r²SCAN predicts that Ga1 In6 Mg2 (C2/m) has a magnitude of C_Q(Ga) of 21.3 MHz and a highest Ga NQR frequency of 11.0 MHz.
r²SCAN predicts that TlAg2AsO4 (I-42m) has an As–O nearest-neighbor distance of 1.70 Å, an Ag–O nearest-neighbor distance of 2.35 Å and a Tl–O nearest-neighbor distance of 2.92 Å.
r2SCAN+rVV10 predicts that Mn1 Mo2 Te4 (C2/m) has a largest atomic magnetic moment of 4.27 μ_B, a magnetization of 0.00 T and a ferromagnetic stabilization energy relative to the lowest competing magnetic order of -58 meV per magnetic atom.
r2SCAN+D3(BJ)-ATM predicts that LuSc3Zn2In2 (I4mm) has a formation energy from the elements of -0.5 eV/atom.
HSE predicts that a Li_Zn center in As2 Ba1 O8 Zn2 (P21/c) (4e site (0.43, 0.08, 0.72)) (remark: further charges may be stable) has a (0/-1) level relative to the valence band maximum of 1.05 eV and a (0/-1) level's depth below the conduction band minimum of 4.14 eV.
MACE-MPA-0 (machine-learned potential) predicts that Ba2 Ca2 O1 P2 (I4/mmm) has a bulk modulus B of 45 GPa.
r²SCAN predicts that Ga2 Mn1 Ni1 Rh4 (P4/mmm) has an atomic volume of 13 Å³/atom.
r2SCAN+U gives Al1 F6 Mo1 (Fm-3m) (remark: has imaginary modes) a min. phonon freq. (imag. as negative) of -67 cm-1, a highest phonon frequency ω_max of 750 cm-1 and a maximum ω_LO(Γ) of 744 cm-1.